DFT results

compound & symmetry & system & method & calculated Eg (LDA) [eV] \\
\hline
K1 Mo1 O3 & Pm-3m & compare: mixture & DFT (LDA) & 0.00 \\